DFT results

r2SCAN + SOC run on BaLaAgTeS2 (space group Cmcm), hole transport finished: Seebeck coefficient at 900 K and a carrier concentration of 1e+18 cm⁻³ = 651 μV K⁻¹, Seebeck coefficient at 900 K and a carrier concentration of 1e+19 cm⁻³ = 453 μV K⁻¹, Seebeck coefficient at 900 K and a carrier concentration of 1e+20 cm⁻³ = 256 μV K⁻¹, Seebeck coefficient at 900 K and a carrier concentration of 1e+21 cm⁻³ = 85 μV K⁻¹
r2SCAN+rVV10 run on (101) Ag2MgSiTe4 surface (space group I-42m), terminated by half a layer of Mg over Te, from the bulk band edges finished: surface electron affinity (EA) = 4.49 eV
r2SCAN with HSE06 band edges run on Ba2LaBiO6 (space group C2/m), tin atom occupying a bismuth lattice site finished: (0/-1) defect level above the top of the valence band = 1.12 eV, (0/-1) defect level below the bottom of the conduction band = 2.38 eV
r2SCAN run on Sr7Hf(BO3)6 (space group R-3) finished: high-frequency dielectric constant ε∞ = 2.98, phonon contribution to the static permittivity = 7.93, real part of the refractive index = 1.73, birefringence Δn = 0.021, sub-gap reflectivity R = 0.071, αel = 40.2 Å³ per formula unit
r2SCAN run on HfZrO4 (HZO) (space group P-4m2) finished: hole polaron binding energy (Fröhlich model) = 239 meV, electron polaron binding energy (Fröhlich model) = 180 meV
rVV10 run on C9H3F2NO2S (space group C2/c) (remark: doubtful) finished: hole effective mass (harmonic mean over directions) = 4.158 m0
HSE06 run on GaAlSb2 (space group P-4m2), 2p3/2 core orbital of gallium finished: EB measured from E_VBM = 1113.80 eV
r2SCAN run on KAlC2O6 (space group R-3) finished: a = 4.702 Å, unit-cell edge length c = 17.84 Å, mass per unit volume = 2.715 g cm⁻³, ⟨dNN⟩ = 1.487 Å